Simulation summary

crystal	space group	theory	remark	result
amorphous Si74Y26 oxide	-	r2SCAN+rVV10	a learned potential made the glass; this method failed its lab check; its conductivities tend to be low	AF thermal conductivity at room temperature 0.748 W m-1 K-1; 300 K thermal diffusivity 0.403 mm²/s
U2RuC2	#139	r²SCAN	-	maximum ρλ over the transport axes 351 ×10⁻¹⁶ Ω m²
Nb2CrFe	#123	r²SCAN	-	principal EFG component Vzz at the Nb site -0.49 ×10²¹ V/m²; electric field gradient asymmetry η at the niobium nucleus 0.28; size of the Nb NMR quadrupolar coupling CQ 3.78 MHz; frequency of the uppermost Nb NQR line 0.626 MHz; principal EFG component Vzz at the Cr site -1.97 ×10²¹ V/m²; electric field gradient asymmetry η at the chromium nucleus 0.00
BaIn2P2	R-3m	r2SCAN+rVV10	-	minimum In–P interatomic distance 2.65 Å; minimum Ba–P interatomic distance 3.20 Å
CuHg2GaS4	#82	r²SCAN	-	r2SCAN Boltzmann-transport lattice thermal conductivity κl along the best-conducting direction at room temperature 0.93 W m-1 K-1
Nb2O3	C2/c	GGA-PBEsol	doubtful	ρ(300 K) 68.1 micro-ohm cm
ZrTi5	#15	r²SCAN	-	shortest Ti–Ti bond length 2.67 Å; minimum Zr–Ti interatomic distance 2.76 Å
strontium orthosilicate	#139	GGA-PBEsol	-	static εr 16.1
Ba2Cu(AsO4)2	#2	r²SCAN	-	energy above the convex hull 33 meV/atom; cohesive energy per atom 4.82 eV/atom; mass density 5.14 g/cc
Na3Sr2NpS6	C2/m	r2SCAN+rVV10	-	a-axis hole effective mass 3.5 m₀; hole effective mass along b 20 m₀; effective mass of holes along c* 22 m₀
rocksaline MgMoN2	-	RPA@PBEsol	doubtful: it includes the strain energy of another functional's geometry	formation energy -0.94 eV/atom
LaGaSe2	#6	r2SCAN+rVV10	-	mean onsite force constant of the lanthanum atoms 123 N/m; mean onsite force constant of the gallium atoms 87 N/m; mean onsite force constant of the selenium atoms 93 N/m